With r2SCAN, with independent particles, we obtain for α-Dy a film k at 365 nm of 2.88 and a thin-film refractive index (n) at λ = 365 nm of 1.57.
Calculations on CdI2-type ZrTe2 with r2SCAN+D4, with independent particles yield a film k at 365 nm of 1.11 and a thin-film refractive index (n) at λ = 365 nm of 3.05.
With r2SCAN, with independent particles, we obtain for cubic Pb3Pu (Pm-3m) a film k at 365 nm of 3.15 and a thin-film refractive index (n) at λ = 365 nm of 1.63.
With r2SCAN, with independent particles, we obtain for Mg5Ga2 (Ibam) a film k at 365 nm of 3.86 and a thin-film refractive index (n) at λ = 365 nm of 1.02.
Calculations on monoclinic WBi3O7 (C2) with r2SCAN+U with the gap of HSE06, with independent particles yield a film k at 365 nm of 0.47 and a thin-film refractive index (n) at λ = 365 nm of 3.09.
Calculations on orthorhombic ZrK2O3 (Pnma) with r2SCAN with the gap of HSE06, with independent particles yield a film k at 365 nm of 0.00 and a thin-film refractive index (n) at λ = 365 nm of 1.81.
Calculations on orthorhombic Pb4Au3Cs (Cmcm) with r2SCAN, with independent particles yield a film k at 365 nm of 2.54 and a thin-film refractive index (n) at λ = 365 nm of 1.37.
Calculations on WMnB2 (Amm2) with r2SCAN, with independent particles yield a film k at 365 nm of 2.28 and a thin-film refractive index (n) at λ = 365 nm of 2.56.
With r2SCAN, with independent particles, we obtain for rhombohedral Re2MoN2 (R-3m) a film k at 365 nm of 2.51 and a thin-film refractive index (n) at λ = 365 nm of 3.21.
Calculations on Ag2Mg2TeO6 (C2/m) with r2SCAN with the gap of HSE06, with independent particles yield a film k at 365 nm of 0.01 and a thin-film refractive index (n) at λ = 365 nm of 2.03.
Calculations on rhombohedral NiO2 (R-3m) with r2SCAN with the gap of HSE06, with independent particles yield a film k at 365 nm of 0.84 and a thin-film refractive index (n) at λ = 365 nm of 4.40.